First-principles data

Crystal  Symmetry  Method  Energy above hull [meV/atom]  Cohesive energy [eV/atom]  States at Fermi level [per eV per atom]  Unenhanced Sommerfeld coefficient [mJ/(mol K²)]  Density [g/cm³]
Fe$_6$BP  C2, no. 5  r²SCAN  21  4.90  0.53  10.00  7.33